TaSe₃ in P2₁/m, No. 11, T = 300 K
functional: r²SCAN+rVV10
remark: metallic, and in good metals electrons carry most of the heat; the lattice part leaves out scattering by electrons, so may be too high
phonon thermal conductivity along the a axis: 1.1 W/mK
lattice thermal conductivity along the b axis: 8.5 W/mK
κL,c: 2.0 W/mK

WOF₃ in P2₁2₁2₁, No. 19, T = 300 K
functional: r²SCAN+U
phonon thermal conductivity along the a axis: 1.9 W/mK
lattice thermal conductivity along the b axis: 2.9 W/mK
κL,c: 2.5 W/mK